Formula, Symmetry, Case, Functional, Remark, Result
antiperovskite lithium oxybromide, "Pm-3m, #221", -, r2SCAN, -, conduction-band density-of-states effective mass 1.0 m0; effective density of states in the conduction band at 300 K 2.7e+19 per cm³; ΔE to next CB 1.44 eV; m_h 1.4 m0; hole density-of-states effective mass 5.1 m0; effective density of states for holes at T = 300 K 2.9e+20 per cm³
CaRhCoP2, "I-4m2, #119", +0.75% isotropic strain within the (100) plane, PBEsol+DMFT, -, largest screened d-shell local moment in the paramagnetic phase 0.389 μ_B; max. instantaneous d moment 1.412 μ_B; mass enhancement m*/m 1.492
C16H14FeN6S4, "P-1, #2", -, r2SCAN+rVV10, -, Fe 3d electron count per atom (filled states) 6.2; centre of gravity of the occupied Fe 3d states with respect to the top of the valence band -3.14 eV; C 2p electron count per atom (filled states) 2.4; centre of gravity of the occupied C 2p states with respect to the top of the valence band -6.61 eV; N 2p electron count per atom (filled states) 3.5; centre of gravity of the occupied N 2p states with respect to the top of the valence band -6.04 eV
MgO(100) (Fm-3m) on top of RbCaF3(100) (Pm-3m), -, -, r2SCAN+rVV10 with HSE06 band edges, -, valence-band edge of the film above that of the substrate 3.08 eV; conduction-band edge of the film above that of the substrate 1.06 eV
BaZn2O3, Cmc21, -, "a search for other structures (HSE06, from learned potentials' guesses)", -, energy of the lowest-lying other polymorph found by crystal structure prediction with respect to the given structure 10 meV/atom
C6H9AsO6, R3c, -, r2SCAN+rVV10, -, single-crystal elastic constant C11 18.7 GPa; single-crystal elastic constant C12 11.0 GPa; single-crystal elastic constant C13 8.5 GPa; single-crystal elastic constant C33 16.0 GPa; single-crystal elastic constant C44 4.8 GPa; single-crystal elastic constant C14 -0.2 GPa
Sc2Ta2C3, "C2/m, #12", -, r2SCAN, -, density ρ 8.56 g/cm³; energy above the lowest-energy combination of other phases 42 meV/atom; cohesive energy E_c 7.39 eV atom⁻¹; density of states at the Fermi energy 0.38 per eV per atom
Tl2ICl, Amm2, +1% biaxial strain in the (001) plane, rVV10, without LO-TO splitting, top zone-centre optical mode 113 cm⁻¹
HgAl2TeSe3, P1, -, r2SCAN+rVV10, -, centre of gravity of the occupied Te 5p states with respect to the top of the valence band -1.79 eV; Se 4p electron count per atom (filled states) 4.7; centre of gravity of the occupied Se 4p states with respect to the top of the valence band -2.32 eV
Ru6Ga5Ge, "Cmmm, #65", -, r2SCAN, -, dip position in the reflection spectrum 640 nm; minimum reflectance of the dip 24 %
TaCoGa, P-62m, -, r2SCAN, -, Curie temperature T_C 244 K; mean-field ordering temperature 336 K; Weiss temperature 307 K; bandwidth of spin-wave excitations 393 meV
NiCu3, Pm-3m, "(110) surface, ending in half a plane of NiCu over 2 Cu", r2SCAN, -, vacuum work function 4.47 eV